{"compound": "orthorhombic lead cadmium telluride Pb3CdTe4", "space_group": "Pmmm", "method": "BEEF-vdW", "calculated band-gap energy [eV]": 0.00}